compound	space group	theory	photodiode electron mobility μn [cm²/Vs]	μh (photodiode) [cm²/Vs]
SnIrTe	P21/c	AMSET (on HSE06's bands)	43.5	392.1